Simulation summary

r²SCAN run on CoPt6Ni (space group P4/mmm) finished: energy of formation = -0.12 eV/atom
HISS run on ordered ZrIn0.5Ga0.5 (space group P4/mmm) finished: lowest optical phonon at the zone centre (negative if imaginary) = 100.5 cm⁻¹
r²SCAN run on Sr2Ru2GeN (space group Immm) finished: bulk modulus = 93 GPa
r²SCAN run on Hf4GaSnC2 (space group P-6m2) finished: unscreened plasma energy of free electrons = 4.25 eV, least unscreened plasma energy over polarisations = 3.19 eV, lowest plasmon = 17.95 eV, plasmonic quality −ε1/ε2 at 633 nm = 0.04, sunlight absorbed by an opaque piece = 46 %, daylight through a 10 nm film = 29 %
MACE-MPA-0 (machine-learned potential) run on ordered Hg0.2Zn0.8Te (space group P3m1) finished: energy of formation = -0.42 eV/atom
r²SCAN+rVV10 run on non-crystalline Hf38.3O32.1N29.6 (remark: a learned potential made the glass; this method failed its lab check; its conductivities tend to be low) finished: Allen-Feldman thermal conductivity at 300 K = 0.844 W/(m K), thermal diffusivity at 300 K = 0.342 mm²/s
r²SCAN+rVV10 run on Nb2Se (space group P4/nmm) (remark: metallic, and in good metals electrons carry most of the heat) finished: bulk over shear modulus = 1.77, longitudinal sound speed = 4.34 km/s, transverse sound speed = 2.47 km/s, mean sound speed = 2.74 km/s, Debye temperature = 306 K, minimum lattice thermal conductivity = 0.72 W/(m K)
r²SCAN+SOC run on GeAsSe (space group Pnna), valence-band holes finished: Seebeck coefficient at 600 K (doping 1e+18 per cm³) = 747 μV/K, Seebeck coefficient at 600 K (doping 1e+19 per cm³) = 548 μV/K, Seebeck coefficient at 600 K (doping 1e+20 per cm³) = 350 μV/K, Seebeck coefficient at 600 K (doping 1e+21 per cm³) = 153 μV/K
r²SCAN run on K2LiAlP2 (space group Ibam), (101) surface, ending in KP over LiAl finished: outer atoms move out from slab middle (K) = 0.20 Å, outer atoms move out from slab middle (P) = -0.10 Å
GGA-PBEsol run on ZrMn6GaSn5 (space group P-6m2), neutral interstitial Sn, 39-atom cell (remark: doubtful) finished: net spin moment of the cell = 36.45 μB
LDA run on ScAs, (001)-oriented slab, about 14 Å thick, with Ti for the outermost Sc finished: work function = 4.36 eV
r²SCAN run on CaAgGe2 (space group Pnma) finished: states at the Fermi level = 0.25 per eV per atom